DFT results

- rhombohedral Ba2BiSbO6(10-14) on a tetragonal CdZnTe2(112) [zincblende (110)] substrate: r2SCAN+rVV10 with HSE06 band edges ΔEv (film relative to the substrate) -1.32 eV